DFT results

With GGA-PBEsol, we obtain for ScCu₂O₄ (space group I4₁/a) a volume of the unit cell of 273.1 Å³ and a number of formula units Z of 4.
With r²SCAN, we obtain for AcPt₄In (space group F4̄3m) a unit cell volume of 472.3 Å³ and a number of formula units Z of 4.
With PET-OMat-S (machine-learned potential), we obtain for TlCuTiN₂ (space group P4̄m2) a unit cell volume of 83.94 Å³ and a number of formula units Z of 1.
Calculations on ZrTaSi (space group P4/nmm) with PET-OMAD-S (machine-learned potential) yield a unit cell volume of 106.9 Å³ and a number of formula units Z of 2.
Calculations on Sc₂TcO₅ (space group C2/c) with r²SCAN yield a volume of the conventional unit cell of 377.3 Å³, a number of formula units Z of 4 and a volume per atom of 11.79 Å³.
With LDA, we obtain for MoW₆Al (space group R3̄m) a cell volume (hexagonal axes, 24 atoms) of 366.3 Å³.
With CHGNet 0.3.0 (machine-learned potential), we obtain for Sr2FePbO6 (space group I4/m) (remark: not the ground state) a cell volume (20 atoms) of 275.3 Å³.
With PET-MAD-S 1.6 (machine-learned potential), we obtain for LiSrSb (space group P4/nmm) a volume of the conventional unit cell (Z = 2) of 166.4 Å³ and a volume per atom of 27.74 Å³.
Calculations on NaPu₅Br₁₂ (space group C2/m) with r²SCAN+rVV10 yield a cell volume V of 1215 Å³, a number of atoms in the cell of 36 and a volume per atom of 33.74 Å³.
Calculations on Zr₆PtSe₂ (space group P6̄2m) with GGA-PBEsol yield a unit cell volume (Z = 1) of 176.2 Å³.
With GGA-PBEsol, we obtain for cubic perovskite SrHfO₃ a cell volume (Z = 1) of 69.21 Å³.
Calculations on Ga₈Al₂As₃PSb₆ (space group P1) with PET-MAD-S 1.6+D3(BJ) (machine-learned potential) yield a conventional cell volume (20 atoms) of 513.1 Å³.
Calculations on NiO (space group R3̄m) with PBE+U yield a volume of the conventional unit cell (hexagonal axes) of 57.36 Å³, a number of atoms in the cell of 6 and a volume per atom of 9.561 Å³.
With r²SCAN, we obtain for ScPd₂AgGa₂ (space group P3̄m1) a cell volume V (6 atoms) of 98.10 Å³.
With r²SCAN, we obtain for Ca₂Ga₃ (space group Fdd2) a cell volume V (40 atoms) of 911.6 Å³.
Calculations on CrNiAs₂Se₆ (space group C2) with rev-vdW-DF2 yield a cell volume V (Z = 2) of 439.4 Å³.
Calculations on Ca₂LaLuO₅ (space group R3m) with r²SCAN yield a volume of the conventional unit cell (hexagonal axes, 27 atoms) of 391.8 Å³ and a volume per atom of 14.51 Å³.
Calculations on Ga₂Al₃BSb₅As (space group Cm) with GGA-PBEsol yield a unit cell volume of 620.1 Å³ and a number of formula units Z of 2.
Calculations on BiF₃ (space group P6₃/mmc) with r²SCAN yield a unit cell volume (Z = 2) of 103.1 Å³ and a volume per atom of 12.89 Å³.
Calculations on TaCo₃ (space group I4/mmm) with MACE-MPA-0 (machine-learned potential) yield a unit cell volume of 196.7 Å³ and a number of formula units Z of 4.
Calculations on CdHg₃STe₃ (space group R3m) with Stillinger-Weber (force field) yield a cell volume (hexagonal axes) of 753.2 Å³, a number of atoms in the cell of 24 and a volume per atom of 31.38 Å³.
With LDA, we obtain for Nb5Ga3 (space group I4/mcm) a unit cell volume of 514.6 Å³, a number of atoms in the cell of 32 and a volume per atom of 16.08 Å³.
Calculations on K (space group Im-3m) with r²SCAN+D3(BJ) yield a conventional cell volume of 147.5 Å³ and a number of atoms in the cell of 2.
With vdW-DF2, we obtain for MgTa₂O₆ (space group C2/m) a unit-cell volume of 237.5 Å³ and a number of atoms in the cell of 18.
With r²SCAN, we obtain for MgZn₂GaN₃ (space group R3m) a unit cell volume (hexagonal axes, Z = 3) of 245.7 Å³.
Calculations on CsRbMgI4 (space group I4mm) with PET-MAD-S 1.6 (machine-learned potential) yield a conventional cell volume of 634.7 Å³ and a number of formula units Z of 2.
With r²SCAN, we obtain for Fe₅Ge₂ (space group R3̄m) a unit-cell volume (hexagonal axes) of 508.6 Å³ and a number of formula units Z of 6.
With r²SCAN+D3(BJ), we obtain for ScBi2SbSe6 (space group Cm) a conventional cell volume of 548.0 Å³, a number of atoms in the cell of 20 and a volume per atom of 27.40 Å³.
Calculations on tetragonal LaOCl (space group P4/nmm) with r²SCAN yield a cell volume V (Z = 2) of 117.5 Å³.
Calculations on V₃Ni₅B₁₂ (space group Pm) with r²SCAN yield a conventional cell volume of 156.8 Å³, a number of formula units Z of 1 and a volume per atom of 7.840 Å³.
Calculations on CaZn₅ (space group P6/mmm) with PET-MAD-S 1.6 (machine-learned potential) yield a unit cell volume (Z = 1) of 102.3 Å³.
With GGA-PBEsol, we obtain for CoSbS (space group P2₁3) a unit cell volume (12 atoms) of 190.5 Å³ and a volume per atom of 15.88 Å³.